Calculated properties

r2SCAN+U run on (10-12)-oriented MgZnMnF6 surface (P-31c), top layer 2 F, then 2 F and MgZn, from the bulk band edges finished: E_vac − E_CBM = 3.21 eV
r²SCAN run on CaCrO4 (I41/amd), (110) surface, ending in 2 O over CaCr, from the bulk band edges finished: E_vac − E_CBM = 5.37 eV
MS2 run on Au2BrI, Cl-for-I substitution in a sheet, 1/9 substitution (remark: doubtful) finished: E_vac − E_CBM = 2.92 eV
r2SCAN+rVV10 run on RbFeS2 (Immm), (001) surface, ending in Rb over S, from the bulk band edges finished: E_vac − E_CBM = 2.83 eV
HSE06 run on ThRu4P12 (Im-3), (110) surface, ending in half a plane of P over P, from the bulk band edges finished: E_vac − E_CBM = 4.63 eV
r²SCAN run on Ba2ZnMoO6 (Fm-3m), (110) surface, ending in 2 O over Ba2ZnMoO2, from the bulk band edges finished: E_vac − E_CBM = 3.62 eV
HSE06 run on (001)-oriented In4As3P surface (Pmm2), top layer half a plane of In, then AsP, from the bulk band edges finished: E_vac − E_CBM = 4.29 eV
PBEsol run on (100)-oriented Na2TlNbO4 surface (I-42m), 5.9 Å thick layer finished: E_vac − E_CBM = 3.25 eV
r2SCAN+U run on NiMnO2F2 (P2/c), (100) surface, ending in half a plane of F over half a plane of Ni, half a plane of F and O, from the bulk band edges finished: E_vac − E_CBM = 6.07 eV
r²SCAN run on (11-20)-oriented Cu2GaAlO4 surface (P-3m1), top layer Cu2GaAlO4, then Cu2GaAlO4, from the bulk band edges finished: E_vac − E_CBM = 3.08 eV
HSE06 run on (10-11)-oriented RbYS2 surface (R-3m), top layer half a plane of Rb, then S, from the bulk band edges finished: E_vac − E_CBM = 1.62 eV
r²SCAN run on (110)-oriented Hf3O3N2 surface (Cmcm), top layer 2 N, then O, from the bulk band edges finished: E_vac − E_CBM = 2.10 eV
r²SCAN run on (101)-oriented Cu2InBSe4 surface (I-4), top layer Cu, then Se, from the bulk band edges finished: E_vac − E_CBM = 4.16 eV
HSE06 run on (011)-oriented BaAgP3O9 surface (P212121), top layer BaO, then O, from the bulk band edges finished: E_vac − E_CBM = 1.34 eV
r²SCAN run on popovite (Cu5O2(AsO4)2), (111) facet, top layer O, then O, from the bulk band edges finished: E_vac − E_CBM = 6.63 eV
LDA run on (11-20)-oriented Cd4ZnSe5 surface (R3m), 8.5 Å thick layer finished: E_vac − E_CBM = 4.47 eV
HSE06 run on gadolinium aluminum garnet (Gd3Al5O12), (110) facet, top layer half a plane of Al, then O, from the bulk band edges finished: E_vac − E_CBM = 2.02 eV
PBEsol run on CrPd2O6, neutral O-site vacancy (next to 1 Cr and 2 Pd) in a sheet, 27-atom host supercell (remark: doubtful: the run may have ended in a false, metastable or unconverged electronic or spin state) finished: E_vac − E_CBM = 6.83 eV
HSE06 run on (001)-oriented CsAuTe surface (Pmma), top layer CsTe, then 2 Au, from the bulk band edges finished: E_vac − E_CBM = 2.21 eV
r²SCAN run on (100)-oriented Ag2GaBO4 surface (I-4), 4.8 Å thick layer finished: E_vac − E_CBM = 3.75 eV
HSE06 run on Ba2LaAg5S6 (C2/m), (010) surface, ending in Ba2LaAg5S6 over Ba2LaAg5S6, from the bulk band edges finished: E_vac − E_CBM = 2.74 eV
HSE06 run on Cu2InAlSeS3 (P1), (100) surface, ending in Cu over S and Cu, from the bulk band edges finished: E_vac − E_CBM = 4.07 eV
HSE06 run on C12H24INaO6 (R-3), (01-12) surface, ending in 2 H (out of H3C) over H (out of H2C2O), C, C (out of HC), H and NaO2I, from the bulk band edges finished: E_vac − E_CBM = -0.45 eV
r2SCAN+rVV10 run on (001)-oriented Ag2In2Se3S surface (C2), top layer Ag, then Se, from the bulk band edges finished: E_vac − E_CBM = 5.05 eV